Simulation summary

formula	space group	functional	remark	energy given off on taking up solid Cu [eV per Cu atom]
Cs1 Hf3 N16 Sc1 Zr8	No. 164	r2SCAN meta-GGA	the crystal is unstable	0.08